{"formula": "Sc2GeO4", "sg": "R-3m", "case": "at p = 3 GPa", "xc": "GGA-PBEsol", "electron effective mass m* [m_e]": 0.58}
{"formula": "MgGa2SnN4", "sg": "Pmm2", "xc": "TM", "remark": "doubtful: the cell isn't fully relaxed", "electron effective mass m* [m_e]": 0.11}
{"formula": "zinc-blende MgSe", "xc": "WC", "electron effective mass m* [m_e]": 0.18}
{"formula": "CuFeO(PO4)", "sg": "Pnma", "xc": "r²SCAN+U", "electron effective mass m* [m_e]": 48.00}
{"formula": "AgIn2SbTe2", "sg": "Cmc2_1", "xc": "r²SCAN+rVV10", "electron effective mass m* [m_e]": 0.08}
{"formula": "Pb5Cd2Se2Te5", "sg": "R3m", "xc": "GGA-PBEsol", "remark": "doubtful: the gap is so narrow that the bands may be inverted", "electron effective mass m* [m_e]": 0.14}
{"formula": "Cs2TeI2Cl4", "sg": "I4/mmm", "xc": "r²SCAN+rVV10", "electron effective mass m* [m_e]": 0.39}
{"formula": "ordered Li4Sn0.5Si0.5O4", "sg": "Amm2", "xc": "GLLB-SC", "electron effective mass m* [m_e]": 0.76}
{"formula": "spinel-type Li2MoO4", "xc": "DFT-LDA", "electron effective mass m* [m_e]": 2.17}
{"formula": "Rb2VSe2S", "sg": "C2/m", "xc": "r²SCAN+rVV10", "electron effective mass m* [m_e]": 2.70}
{"formula": "chalcopyrite AgAlS2", "sg": "I-42d", "case": "+3% shear, axes [110] and [001]", "xc": "vdW-DF2", "electron effective mass m* [m_e]": 0.21}
{"formula": "La2Te3", "sg": "Pnma", "xc": "r²SCAN+rVV10", "electron effective mass m* [m_e]": 0.48}
{"formula": "MnPO4", "sg": "C2/c", "xc": "r²SCAN+U", "electron effective mass m* [m_e]": 1.30}
{"formula": "K2NpO2Cl4", "sg": "C2/m", "xc": "r²SCAN+rVV10", "electron effective mass m* [m_e]": 6.40}
{"formula": "Ca(ClO4)2·4H2O", "sg": "P-1", "xc": "r²SCAN+rVV10", "electron effective mass m* [m_e]": 0.59}
{"formula": "ordered SrTe0.25Se0.75", "sg": "P4/mmm", "xc": "r²SCAN-L", "remark": "doubtful", "electron effective mass m* [m_e]": 0.39}
{"formula": "KCaCoH6", "sg": "F-43m", "xc": "r²SCAN", "electron effective mass m* [m_e]": 0.82}
{"formula": "NaCaYCl6", "sg": "P-31c", "xc": "r²SCAN+rVV10", "electron effective mass m* [m_e]": 1.80}
{"formula": "WBrCl3", "sg": "P-1", "xc": "r²SCAN+U+rVV10", "electron effective mass m* [m_e]": 3.80}
{"formula": "Tl3CdFe2F9", "sg": "C2", "xc": "r²SCAN+U", "electron effective mass m* [m_e]": 0.54}
{"formula": "C4H6FKN2O6S", "sg": "P-1", "xc": "r²SCAN+rVV10", "electron effective mass m* [m_e]": 15.00}
{"formula": "C8H6S2", "sg": "P2_1/c", "case": "-1.5% strain applied along the [001] axis", "xc": "HSE06+D3", "electron effective mass m* [m_e]": 2.76}
{"formula": "SrTa2S4O2", "sg": "C2", "xc": "rMS-RPBEl", "remark": "doubtful", "electron effective mass m* [m_e]": 1.57}
{"formula": "Cs2FeCr(CN)6", "sg": "Fm-3m", "xc": "r²SCAN", "electron effective mass m* [m_e]": 4.70}
{"formula": "CeY3S6", "sg": "P2_1/m", "xc": "r²SCAN", "electron effective mass m* [m_e]": 0.84}
{"formula": "Y4N2Te3", "sg": "P21/c", "xc": "r²SCAN+rVV10", "electron effective mass m* [m_e]": 1.80}
{"formula": "SrAg2Ta2O7", "sg": "Immm", "xc": "r²SCAN", "electron effective mass m* [m_e]": 0.58}
{"formula": "Cs3Bi3Se5S", "sg": "Cm", "xc": "r²SCAN", "electron effective mass m* [m_e]": 0.21}
{"formula": "C12H24Br8Fe3N24", "sg": "P-3", "xc": "r²SCAN+rVV10", "electron effective mass m* [m_e]": 37.00}
{"formula": "KLuTe2", "sg": "P63/mmc", "xc": "r²SCAN+SOC", "electron effective mass m* [m_e]": 0.47}
{"formula": "C9H12N2O3", "sg": "P-1", "xc": "r²SCAN+rVV10", "electron effective mass m* [m_e]": 9.20}
{"formula": "CaGa2GeO6", "sg": "R-3", "xc": "HSE", "electron effective mass m* [m_e]": 0.36}